Formula  Space group  Method  Number of interstitial electrons per formula unit
Y3Pd2  No. 148  r2SCAN meta-GGA  0.04
Er5Tl3  No. 140  r2SCAN meta-GGA  0.16
Sc5Ni2Cu  No. 140  r2SCAN meta-GGA  0.10
Ca2LaY  No. 99  r2SCAN meta-GGA  0.14
Ca12Ni6In  No. 204  r2SCAN meta-GGA  0.76
Y5Co2B6  No. 166  r2SCAN meta-GGA  0.90
Ca5SbP2  I4/mcm  r2SCAN+rVV10  0.42
Y3Mg3C  No. 227  r2SCAN meta-GGA  0.03